First-principles data

When cubic GeTi (P213, cubic) is calculated with r2SCAN, the cell volume is 130.4 Å³ and the number of formula units Z is 4.
We ran PBEsol on delta3-molybdenum mononitride and found that its volume of the conventional unit cell is 157.3 Å³ and its number of atoms in the cell is 16.
We ran PET-OMat-S (machine-learned potential) on monoclinic BiGaGe2Te5 (Cm, monoclinic) and found that its volume of the conventional unit cell (18 atoms) is 588.0 Å³.
We ran PBEsol on orthorhombic BCo2Fe (Pna21, orthorhombic) and found that its volume of the conventional unit cell (Z = 4) is 146.2 Å³ and its volume per atom is 9.140 Å³.